TiAuGaAl in Pmmm
functional: r2SCAN meta-GGA
cell volume V: 63.04 Å³
number of formula units Z: 1
volume per atom: 15.76 Å³

Hf6CuTe2 in P-62m
functional: r²SCAN+D3(BJ)-ATM
conventional cell volume (Z = 1): 184.0 Å³
volume per atom: 20.44 Å³

GeSnTe2 in P4/mmm
functional: DFT (PBEsol)
unit-cell volume: 113.3 Å³
number of formula units Z: 1

PbSe$_3$TeZn$_3$ in P3m1
functional: HISS
cell volume V (8 atoms): 217.1 Å³

NbRu in Cmmm
functional: r2SCAN meta-GGA
cell volume V: 63.11 Å³
number of atoms in the cell: 4

Ba$_2$STe in R$\bar{3}$m
functional: PET-OMat-S+D3(BJ) (machine-learned potential)
unit cell volume (hexagonal axes): 448.1 Å³
number of formula units Z: 3

xenotime YPO4 in I41/amd
functional: r2SCAN meta-GGA
volume of the conventional unit cell: 287.0 Å³
number of formula units Z: 4

vanadium(IV) sulfide (VS$_2$) in P6$_3$mc
functional: r²SCAN+D3(BJ)
remark: doubtful
volume of the conventional unit cell (6 atoms): 105.7 Å³

BGaIn$_2$Te$_6$ in P$\bar{6}$m2
functional: MACE-MPA-0 (machine-learned potential)
unit cell volume: 304.2 Å³
number of formula units Z: 1

O$_4$SnZr in Cmmm
functional: HSE06 hybrid DFT
unit cell volume (Z = 2): 149.0 Å³

ZnSnAsSb in R3m
functional: DFT (PBEsol)
volume of the unit cell (hexagonal axes): 332.7 Å³
number of atoms in the cell: 12
volume per atom: 27.72 Å³

Bi$_2$CuF$_8$ in C2/m
functional: SevenNet-l3i5 (machine-learned potential)
cell volume (Z = 2): 339.7 Å³

Ge$_3$N$_5$Sc in P2$_1$/m
functional: r2SCAN meta-GGA
unit-cell volume: 228.8 Å³
number of formula units Z: 2
volume per atom: 12.71 Å³

Bi$_2$O$_2$Sr$_5$ in P4/mmm
functional: SevenNet-0 (machine-learned potential)
conventional cell volume: 267.1 Å³
number of formula units Z: 1

CI$_2$La$_2$ in P$\bar{3}$m1
functional: BEEF-vdW
cell volume V: 167.6 Å³
number of atoms in the cell: 5

AsBiGa$_2$ in I$\bar{4}$2d
functional: HSE06+D3
volume of the conventional unit cell: 413.1 Å³
number of formula units Z: 4